1. Cd6SSeTe4 in P3m1, No. 156: r2SCAN+rVV10 conventional cell volume 305.1 Å³, number of formula units Z 1
2. SnCu$_4$Ca in F$\bar{4}$3m, no. 216: GGA-PBEsol conventional cell volume (Z = 4) 363.6 Å³